Calculations on Ga6Se [P-1] with r²SCAN yield a unit cell volume of 1487 Å³ and a number of formula units Z of 10. With LDA, we obtain for Ge2Ga2Te5 [P-3m1] a unit cell volume (Z = 1) of 232.5 Å³ and a volume per atom of 25.83 Å³. With WC, we obtain for GeSb2Te4 [I-4m2] a unit cell volume (14 atoms) of 435.0 Å³. Calculations on InAl3N2As2 [P3m1] with r²SCAN yield a unit cell volume of 139.2 Å³, a number of formula units Z of 1 and a volume per atom of 17.40 Å³. Calculations on TiWO4 [P2/m] with r²SCAN+U yield a unit cell volume (Z = 3) of 198.7 Å³. Calculations on V2TaAsS6 [Cm] with PBE+D3(BJ) yield a unit cell volume of 373.1 Å³ and a number of atoms in the cell of 20. Calculations on NiCu3Al3 [R3m] with r²SCAN yield a unit cell volume (hexagonal axes, 21 atoms) of 266.8 Å³ and a volume per atom of 12.71 Å³. With GGA-PBEsol, we obtain for LiSc2GaH2 [P63/mmc] a unit cell volume of 161.3 Å³ and a number of formula units Z of 2. Calculations on Hf17Ge18 [P21] with GGA-PBEsol yield a unit cell volume of 1271 Å³ and a number of atoms in the cell of 70. Calculations on W2VN3 [Immm] with MACE-MPA-0 (machine-learned potential) (remark: not the ground state) yield a unit cell volume of 117.6 Å³ and a number of atoms in the cell of 12. Calculations on LaWB4 [Cmmm] with PET-OMat-S (machine-learned potential) yield a unit cell volume of 277.9 Å³, a number of atoms in the cell of 24 and a volume per atom of 11.58 Å³. With r²SCAN+rVV10, we obtain for PbLaBi10OSe8 [Cm] a unit cell volume of 1266 Å³ and a number of atoms in the cell of 42. Calculations on FeRuO4 [P21212] with r²SCAN yield a unit cell volume (12 atoms) of 122.9 Å³ and a volume per atom of 10.24 Å³. Calculations on Ga4BiAs3 [P-43m] with r²SCAN+rVV10 yield a unit cell volume of 196.6 Å³ and a number of formula units Z of 1. With r²SCAN+rVV10, we obtain for NaSbO2(OH)2 [C2/m] a unit cell volume (Z = 2) of 175.2 Å³. Calculations on YSc5Ni2Zn4 [C2/m] with r²SCAN yield a unit cell volume (24 atoms) of 433.4 Å³ and a volume per atom of 18.06 Å³.